Simulation summary

AsMgPSi (#160) by DFT-PBEsol -> cell volume (hexagonal axes, Z = 3) 266.3 Å³
S3SbSc (#166) by r²SCAN+D4 -> conventional cell volume (hexagonal axes) 692.7 Å³, number of atoms in the cell 30
OSc6 (#162) by r²SCAN+rVV10 -> unit cell volume 145.0 Å³, number of atoms in the cell 7, volume per atom 20.72 Å³
BaOs2P2 (#139) by DFT (r2SCAN) -> unit-cell volume (10 atoms) 201.6 Å³
As2Mn2Zr (#139) by DFT (r2SCAN) -> cell volume (10 atoms) 166.0 Å³
C36H28Fe3N10S2 (P-1) by r²SCAN+rVV10 -> unit-cell volume (79 atoms) 802.6 Å³
CoRuSi2Ti2 (#31) by r²SCAN+rVV10 -> unit cell volume 162.9 Å³, number of formula units Z 2
chromium vanadate (#4) by r²SCAN+U -> unit cell volume (12 atoms) 119.5 Å³, volume per atom 9.960 Å³
PtRhVZn (#119) by DFT-PBEsol (remark: doubtful: it relaxed to a cell whose proportions differ from the given one's by over 8%) -> unit cell volume (Z = 2) 108.2 Å³, volume per atom 13.52 Å³
boron thiophosphate (#23) by rev-vdW-DF2 -> conventional cell volume 258.5 Å³, number of atoms in the cell 12
CLa6Pb2 (#225) by DFT (r2SCAN) -> unit-cell volume (36 atoms) 1102 Å³
MoOS3W (#1) by DFT-PBEsol -> cell volume V 185.3 Å³, number of atoms in the cell 12
PbZn (#123) by DFT-PBEsol (remark: doubtful: the k-mesh, or the interpolation on it, may be too coarse) -> unit cell volume 45.46 Å³, number of formula units Z 1
mercury(I) oxide (#15) by r²SCAN+rVV10 -> unit cell volume 224.3 Å³, number of formula units Z 4
RbTe2V (#164) by DFT-PBE -> volume of the conventional unit cell 126.3 Å³, number of formula units Z 1, volume per atom 31.57 Å³
CaMg8Sr3 (#156) by PET-MAD-S 1.6 (machine-learned potential) -> unit-cell volume 375.2 Å³, number of formula units Z 1, volume per atom 31.27 Å³
GaScZr (#129) by DFT (LDA) -> unit cell volume 115.7 Å³, number of formula units Z 2
B4BeY (#55) by DFT (r2SCAN) -> unit cell volume (24 atoms) 226.8 Å³
BaF7GaZn (#14) by DFT (r2SCAN) -> conventional cell volume (40 atoms) 524.0 Å³
CdHgTe2 (#115) by PET-MAD-S 1.6 (machine-learned potential) -> unit-cell volume 141.5 Å³, number of formula units Z 1, volume per atom 35.37 Å³
Be2Al2Se5 (P21) by r²SCAN+rVV10 -> unit cell volume (Z = 2) 380.9 Å³
Ag2O5Si2 (#140) by DFT (r2SCAN) -> volume of the unit cell (Z = 8) 1169 Å³
SnO (I4/m) by rev-vdW-DF2 -> unit cell volume (16 atoms) 348.2 Å³, volume per atom 21.76 Å³
L21 InPd2Sc by DFT (r2SCAN) -> unit cell volume 278.6 Å³, number of formula units Z 4
N2O3Ti3 (#12) by hybrid DFT (HSE06) -> unit cell volume (Z = 4) 360.3 Å³, volume per atom 11.26 Å³
Ba3GeO (Pnma) by DFT-PBE -> cell volume V (Z = 4) 630.2 Å³
AgCdCuSiTe4 (#82) by DFT (r2SCAN) -> unit-cell volume (16 atoms) 474.2 Å³
CNbW (#156) by DFT-PBEsol -> cell volume (Z = 1) 38.91 Å³
Au3In (#221) by PET-OMat-S (machine-learned potential) -> cell volume (Z = 1) 75.82 Å³
PdSi2Zr (#31) by PET-OMat-S (machine-learned potential) -> cell volume V 127.1 Å³, number of atoms in the cell 8, volume per atom 15.89 Å³
Al2Ni (#63) by PET-OMat-S (machine-learned potential) -> conventional cell volume 160.1 Å³, number of formula units Z 4
AlCoTi (#156) by DFT-PBE -> cell volume V (3 atoms) 43.08 Å³